r²SCAN+U run on orthorhombic SrMg14FeO16 (Pmmm) finished: Cv (T = 50 K) = 35 J/(mol K), Cv (T = 100 K) = 186 J/(mol K), Cv (T = 200 K) = 477 J/(mol K), Cv (T = 298 K) = 614 J/(mol K), Cv (T = 600 K) = 746 J/(mol K), Cv (T = 1000 K) = 778 J/(mol K)